{"formula": "CaC2-type LaC2", "case": "+2% biaxial strain in the (001) plane", "xc": "GGA-PBEsol", "lattice constant a [Å]": 3.970, "lattice constant c [Å]": 6.512, "density [g/cm³]": 5.274, "mean distance to the nearest neighbour [Å]": 1.732, "shortest distance from La to its first shell of neighbours [Å]": 2.609, "longest distance from La to its first shell of neighbours [Å]": 2.880, "experimental value": "unstrained LaC2 (C11, I4/mmm): a = 3.93, c = 6.56 Å; unstrained LaC2 (tetragonal, I4/mmm): density = 5.29 g/cm³ (298 K)"}